At the r2SCAN+rVV10 level, Ar1 Se2 (P2<sub>1</sub>) shows a conventional cell volume of 561.8 Å³, a number of formula units Z of 6 and a volume per atom of 31.21 Å³. At the Stillinger-Weber (force field) level, hexagonal CdTe shows a volume of the conventional unit cell of 137.7 Å³ and a number of atoms in the cell of 4. At the DFT (r2SCAN) level, Ag1 Cu1 Sn8 (C222) shows a conventional cell volume of 497.7 Å³ and a number of atoms in the cell of 20. According to r2SCAN+rVV10, Ag1 Cu1 Ge1 Te4 Zn1 (I-4) has a unit-cell volume (16 atoms) of 454.7 Å³. According to r2SCAN+rVV10, Cs1 I6 Rb1 Sn1 (P42<sub>1</sub>2) has a cell volume V (18 atoms) of 769.5 Å³. According to DFT (r2SCAN), O4 Rh1 V1 (P2/c) has a cell volume of 118.4 Å³ and a number of atoms in the cell of 12. At the DFT (r2SCAN) level, B4 Mg1 Nb1 (P6/mmm) shows a cell volume V (6 atoms) of 56.52 Å³. According to DFT (LDA), calcite-type InBO<sub>3</sub> has a unit cell volume (hexagonal axes) of 309.2 Å³ and a number of formula units Z of 6. According to DFT (r2SCAN), O12 Pr5 Ta2 (C2/m) has a volume of the conventional unit cell (Z = 2) of 579.9 Å³ and a volume per atom of 15.26 Å³. According to DFT (r2SCAN), Al6 As3 Ga1 Sb4 (R3m) has a unit cell volume (hexagonal axes) of 1112 Å³, a number of formula units Z of 3 and a volume per atom of 26.48 Å³. According to GFN1-xTB (tight binding), Al2PAs (R3m) has a cell volume V (hexagonal axes) of 516.1 Å³, a number of formula units Z of 6 and a volume per atom of 21.50 Å³. According to MACE-MPA-0 (machine-learned potential), Ce1 Lu2 O6 Y1 (R32) has a conventional cell volume (hexagonal axes, Z = 3) of 429.6 Å³. At the DFT-PBE level, Ga3Al3As2PSb3 (P31c) shows a unit cell volume (Z = 2) of 626.9 Å³. At the r2SCAN+rVV10 level, Ba1 Bi1 Cd2 Sb1 (P3m1) shows a cell volume (5 atoms) of 165.2 Å³. According to DFT-PBE, Li5 P3 Ti1 (C2/c) has a unit cell volume (Z = 4) of 598.6 Å³. According to r2SCAN0, Ce1 Hf5 O36 Sr24 (P-3) has a unit cell volume (66 atoms) of 1034 Å³ and a volume per atom of 15.66 Å³. At the optB86b-vdW level, hexagonal WC (P-6m2) shows a cell volume of 20.88 Å³ and a number of formula units Z of 1. According to DFT-PBE, B2 Er3 Ni13 (P6/mmm) has a unit cell volume (Z = 1) of 227.0 Å³ and a volume per atom of 12.61 Å³. According to DFT (r2SCAN), Be1 Mg3 S2 Se2 (R3m) has a conventional cell volume (hexagonal axes, Z = 3) of 532.4 Å³. At the hybrid DFT (HSE06) level, Cs1 Mo2 O8 Sc1 (P-3m1) shows a unit cell volume of 244.8 Å³, a number of atoms in the cell of 12 and a volume per atom of 20.40 Å³. At the DFT (r2SCAN) level, ScZr2Pd9 (P4/mmm) shows a unit cell volume of 190.3 Å³ and a number of formula units Z of 1. According to PET-MAD-S 1.6 (machine-learned potential), F1 Li1 Sr1 Te1 (P4/nmm) has a cell volume of 176.4 Å³, a number of atoms in the cell of 8 and a volume per atom of 22.05 Å³. At the GFN1-xTB (tight binding) level, As1 B6 N5 (R32) shows a volume of the unit cell (hexagonal axes, 36 atoms) of 366.1 Å³. According to DFT (r2SCAN), Al2 Se3 (Cc) has a unit cell volume of 507.4 Å³ and a number of formula units Z of 4. According to DFT (r2SCAN), As1 C1 Ti1 V1 (P-3m1) has a unit cell volume of 99.68 Å³, a number of atoms in the cell of 8 and a volume per atom of 12.46 Å³. According to DFT-PBEsol, Cs2SeO4 (Fmmm) has a unit cell volume of 480.7 Å³ and a number of formula units Z of 4. At the DFT (r2SCAN) level, Al1 Ba1 Ga2 Zn1 (I-4m2) shows a unit cell volume (Z = 2) of 221.0 Å³. According to PET-OMat-S (machine-learned potential), ordered Ge<sub>0.25</sub>Si<sub>0.75</sub> (P2<sub>1</sub>/m) has a volume of the unit cell of 169.2 Å³ and a number of atoms in the cell of 8. At the BLYP level, Co2 O1 S1 (P-6m2) shows a unit cell volume of 44.11 Å³ and a number of formula units Z of 1. At the DFT (r2SCAN) level, Al4 Co2 Mn1 (R-3m) shows a unit-cell volume (hexagonal axes, Z = 3) of 277.2 Å³. At the r2SCAN+U level, Ag2 Ba1 Br8 Np1 (P-1) shows a unit-cell volume of 422.4 Å³ and a number of formula units Z of 1. At the DFT-PBEsol level, Ga1 O1 Rb1 Se1 (Pmm2) shows a volume of the conventional unit cell (Z = 1) of 93.28 Å³.